First-principles data

Q: What does r2SCAN meta-GGA give for TlGeSbCl6 in P312?
A: The energy of formation is -0.98 eV per atom.

Q: What does r2SCAN+rVV10 give for TaSnSSe3 in P3m1?
A: The energy of formation is -0.69 eV per atom.

Task: estimate the r2SCAN meta-GGA result for YbMn2As2 in P-3m1.
Answer: energy of formation -0.93 eV per atom

Q: What does HSE06 hybrid DFT give for HfP2S6 in Fdd2?
A: The energy of formation is -0.78 eV per atom.

Q: What does r2SCAN+rVV10 give for La6TcI10 in P-1?
A: The energy of formation is -1.48 eV per atom.

Q: What does r2SCAN meta-GGA give for AgVOF4 in P21/c?
A: The energy of formation is -2.47 eV per atom.

Q: What does HSE06 hybrid DFT give for LiZnH3 in R-3c?
A: The energy of formation is -0.09 eV per atom.

Q: What does r2SCAN meta-GGA give for NbMoO2 in Pm?
A: The energy of formation is -1.95 eV per atom.

Task: estimate the r2SCAN+rVV10 result for CuP4Se3I in Cmce.
Answer: energy of formation -0.13 eV per atom

Task: estimate the r2SCAN meta-GGA result for Sc8NiCu2 in C2/m.
Answer: energy of formation -0.19 eV per atom

Q: What does r2SCAN meta-GGA give for Pb2CoPuO8 in P2/m?
A: The energy of formation is -1.53 eV per atom.

Task: estimate the r2SCAN+rVV10 result for LiTl2PbBr5 in Cmc21.
Answer: energy of formation -1.16 eV per atom

Task: estimate the r2SCAN meta-GGA result for Ti8CoAu3 in P4/mmm.
Answer: energy of formation -0.34 eV per atom

Q: What does rMS-RPBEl give for NbS2H in R3m (remark: doubtful: it includes the strain energy of another functional's geometry)?
A: The energy of formation is -0.75 eV per atom.

Q: What does r2SCAN meta-GGA give for Y2Au4GaAl3 in P-4m2?
A: The energy of formation is -0.75 eV per atom.

Q: What does r2SCAN+rVV10 give for InAl4As5 in Imm2?
A: The energy of formation is -0.55 eV per atom.

Q: What does r2SCAN meta-GGA give for NaPd4P2 in Cmmm?
A: The energy of formation is -0.55 eV per atom.

Q: What does r2SCAN meta-GGA give for SnSbTe in P-3m1?
A: The energy of formation is -0.17 eV per atom.

Q: What does r2SCAN+rVV10 give for HfOSCl6 in P21/c?
A: The energy of formation is -1.53 eV per atom.

Task: estimate the mBEEF result for RaIrPtSe5O in P1 (remark: doubtful: it includes the strain energy of another functional's geometry).
Answer: energy of formation -0.62 eV per atom

Q: What does r2SCAN meta-GGA give for Cu3Ag in Cmcm?
A: The energy of formation is 0.10 eV per atom.

Q: What does optB88-vdW give for CoSn2 (cobalt distannide) in I4/mcm?
A: The energy of formation is -0.04 eV per atom.

Q: What does GGA-PBEsol give for LuGaCl6 in C2 (remark: doubtful: it includes the strain energy of another functional's geometry)?
A: The energy of formation is -1.76 eV per atom.

Task: estimate the r2SCAN meta-GGA result for YPdGe3 in Cmmm.
Answer: energy of formation -0.59 eV per atom

Q: What does r2SCAN meta-GGA give for MnCo4Ga5 in P4/mmm (remark: doubtful)?
A: The energy of formation is -0.18 eV per atom.

Task: estimate the r2SCAN meta-GGA result for Hf2ScCu3Al6 in C2/m.
Answer: energy of formation -0.39 eV per atom

Q: What does r2SCAN meta-GGA give for Ge3WN4 in P63/mmc?
A: The energy of formation is -0.16 eV per atom.

Q: What does r2SCAN+U+rVV10 give for AgCu2PuCl8 in P-1?
A: The energy of formation is -1.23 eV per atom.

Task: estimate the RPA@r2SCAN result for CaAsH in P21/m.
Answer: energy of formation -0.74 eV per atom

Task: estimate the optB88-vdW result for delafossite PdCrO2.
Answer: energy of formation -1.59 eV per atom

Q: What does PET-OMat-S+D3(BJ) (machine-learned potential) give for AgLaTe2 in R-3m?
A: The energy of formation is -0.91 eV per atom.

Q: What does r2SCAN+rVV10 give for Ta9RhSb2 in P-3c1?
A: The energy of formation is -0.19 eV per atom.